Computed values

* rubidium beryllium vanadium oxide (RbBeVO4) in F-43m: DFT (r2SCAN) unit cell volume 448.8 Å³, number of atoms in the cell 28, volume per atom 16.03 Å³
* Ge2SiN4 in P21/m: DFT (PBE) unit cell volume 167.5 Å³, number of formula units Z 2
* potassium silver yttrium bromide (KAgYBr5) in C2/c: r2SCAN+rVV10 unit cell volume (Z = 4) 1058 Å³, volume per atom 33.07 Å³
* intermetallic SrFe2In3 in Cmcm: DFT (r2SCAN) unit cell volume (Z = 4) 547.7 Å³
* C7H5AtO2 in P21: r2SCAN+rVV10 unit cell volume (30 atoms) 355.7 Å³
* ZnSiN2 in R-3m: SevenNet-l3i5 (machine-learned potential) unit cell volume (hexagonal axes, Z = 3) 106.5 Å³, volume per atom 8.876 Å³
* intermetallic Ti3NbNi2 in P4/mmm: HSEsol unit cell volume 85.76 Å³, number of atoms in the cell 6
* Hf(CN2)2 in P2/m: r2SCAN+rVV10 unit cell volume (Z = 1) 102.3 Å³
* ordered InP0.2As0.4Sb0.4 in C2/m: DFT (r2SCAN) unit cell volume (20 atoms) 493.5 Å³
* Sn3NO4F3 in R3: DFT (r2SCAN) unit cell volume (hexagonal axes, 33 atoms) 566.8 Å³
* Lu2CH2 in I-4m2: PET-OMat-S (machine-learned potential) unit cell volume (10 atoms) 200.1 Å³, volume per atom 20.01 Å³
* TiSnGe4O12 in C2: DFT (r2SCAN) unit cell volume 475.9 Å³, number of formula units Z 2